compound; symmetry; theory; result
AlC3N5; #59; r2SCAN+rVV10; volume of the conventional unit cell (Z = 4) 341.3 Å³
CuPt2Co; #123; DFT-PBEsol; unit cell volume (4 atoms) 52.39 Å³
GaP; -; PET-OMAD-S (machine-learned potential); "volume of the unit cell 160.8 Å³; number of atoms in the cell 8; volume per atom 20.10 Å³"
In3Pd2TiZr2; #38; PET-OMat-S (machine-learned potential); conventional cell volume (16 atoms) 321.3 Å³
FeMnSi2; #4; DFT (r2SCAN); "cell volume V 90.80 Å³; number of formula units Z 2; volume per atom 11.35 Å³"
GaZn2InSr; #44; WC; volume of the unit cell (10 atoms) 213.7 Å³
Al5Ta; #38; hybrid DFT (HSE06); "cell volume 195.1 Å³; number of formula units Z 2"
SnZnMgSe4; #39; DFT-PBEsol; "cell volume V 739.1 Å³; number of atoms in the cell 28"
Cs2MgBr4; Pnma; DFT (r2SCAN); "volume of the unit cell (Z = 4) 1126 Å³; volume per atom 40.23 Å³"
BeCaF4; #88; DFT-PBE; conventional cell volume (Z = 4) 271.4 Å³
LaHBr2; P63/mmc; rVV10; "unit cell volume 204.9 Å³; number of formula units Z 2"
FeZr6Se2; #189; hybrid DFT (HSE06); "unit cell volume 172.1 Å³; number of atoms in the cell 9"